Computed values

r2SCANh gives Bi2Te2O5(TeO3)2 (P21/c) a net moment per formula unit of 0.00 μB.

DFT-PBEsol gives MnCoB2 (Pmn2_1, No. 31) (remark: other calculations of this phase find no net moment) a net moment per formula unit of 1.92 μB.

DFT (r2SCAN) predicts that PON (Cc, No. 9) has a magnetic moment per formula unit of 0.00 μB.

r2SCAN+U predicts that BiMn2O6 (P-31m, No. 162) has a net moment per formula unit of 0.00 μB.